Calculated properties

formula & space group & system & method & remark & result \\
\hline
amorphous Hf2Si2N2O5 & - & Nb replacing Hf, site average & HSE06 & this method missed its lab check in oxides; a learned potential made the glass; only 2 of 6 sites gave a value & ε_vert(0→-1) − E_VBM 4.52 eV; vertical charge transition level below the CBM, charge 0 to -1 0.11 eV \\
SnGeTe3 & P-31m & -3% biaxial strain in the (0001) plane & rev-vdW-DF2 & - & density of states within about 0.2 eV of the Fermi energy 0.339 states/eV per atom; E(ε) − E(0) 11.51 meV atom⁻¹; mean biaxial stress (tension positive) -2.093 GPa \\
orthorhombic Mo3 Nb1 W1 & Cmcm & - & PBEsol & doubtful: it relaxed to a cell whose proportions differ from the given one's by over 8% & V/N 16 Å³/atom \\
monoclinic K1 Na1 O5 Si2 & P21/c & at T = 600 K & r²SCAN & - & 3rd-order/2nd-order force ratio in percent for thermal displacements with classical statistics 20; percentage contribution of four-phonon processes to the scattering of heat-carrying phonons 21; coherences' conductivity κC as a percentage of total lattice thermal conductivity 41 \\